Pd12ZnBi3 (P4/mmm)
functional: r²SCAN
resistivity times mean free path along worst axis: 62.8 ×10⁻¹⁶ Ω m²

Ta3Nb3Ir2 (Pmm2)
functional: r²SCAN
resistivity times mean free path along worst axis: 16.7 ×10⁻¹⁶ Ω m²

Ca$_{2}$Ag$_{12}$Al$_{5}$ (R$\bar{3}$m, #166)
functional: r²SCAN
resistivity times mean free path along worst axis: 23.4 ×10⁻¹⁶ Ω m²

Sr3RhSn3 (C2/m)
functional: r²SCAN
resistivity times mean free path along worst axis: 99.6 ×10⁻¹⁶ Ω m²

Ba$_{3}$Au$_{2}$In$_{4}$ (C2/m, #12)
functional: r²SCAN
resistivity times mean free path along worst axis: 44.7 ×10⁻¹⁶ Ω m²

YFeGa$_{5}$ (P4/mmm, #123)
functional: r²SCAN
resistivity times mean free path along worst axis: 30.4 ×10⁻¹⁶ Ω m²

Ca$_{2}$Mg$_{12}$Ga$_{7}$ (P$\bar{3}$, #147)
functional: r²SCAN
resistivity times mean free path along worst axis: 35.9 ×10⁻¹⁶ Ω m²

Ti$_{2}$Ta$_{4}$V (P$\bar{1}$, #2)
functional: r²SCAN
resistivity times mean free path along worst axis: 14.4 ×10⁻¹⁶ Ω m²

ZrB (Pnma, #62)
functional: r²SCAN
resistivity times mean free path along worst axis: 18.1 ×10⁻¹⁶ Ω m²

Sc3Fe2Zn (P4/mmm)
functional: r²SCAN
resistivity times mean free path along worst axis: 22.3 ×10⁻¹⁶ Ω m²
spin polarisation of current: 61 %

NbCo (R$\bar{3}$m, #166)
functional: r²SCAN
resistivity times mean free path along worst axis: 33.5 ×10⁻¹⁶ Ω m²
spin polarisation of current: 2 %

V$_{3}$Fe$_{2}$ (P4/mmm, #123)
functional: r²SCAN
resistivity times mean free path along worst axis: 15.8 ×10⁻¹⁶ Ω m²
spin polarisation of current: 14 %